First-principles data

CoSnO$_3$ (cobalt metastannate) [R3c]; r2SCAN+U; effective mass of holes in the a–b plane 4.8 m_0; c-axis hole effective mass 4.7 m_0
Ba2Sr2Bi2O [I4/mmm]; r2SCAN+rVV10 shifted to the HSE06 gap; calculated energy difference ΔE (absorption onset minus band gap) 0.02 eV; threshold energy for direct absorption of 10 per micrometer 2.23 eV; α at 589 nm (direct transitions only) 8.3 per μm; theoretical maximum power conversion efficiency of a 0.5 μm thick solar cell from direct absorption 30.0 %
Rb$_2$KGdI$_6$ [C2]; r2SCAN+rVV10; magnitude of C$_Q$(Gd) 75.9 MHz; highest-frequency Gd NQR line 41.6 MHz
Nb$_2$Pt$_9$Ag [P4/mmm]; r2SCAN meta-GGA; reflectance at 450 nm 62 %; reflectance at 550 nm 63 %; reflectance at 633 nm 62 %; reflectance at 650 nm 63 %